rSCAN predicts that Sn₄Ga₂Pt₂SrBa (space group No. 38) (remark: doubtful: it includes the strain energy of another functional's geometry) has an excess enthalpy over a mechanical mixture of I4mm BaPtGaSn₂ and I4mm SrPtGaSn₂ of 1.454 meV/atom.